Crystal, Symmetry, System, Theory, Distance from F to its farthest first-shell neighbor [Å], (V − V_0)/V_0 [%]
CF5NS2, P-1, at 1.5 GPa, HSE06+D3, 1.584, -11.12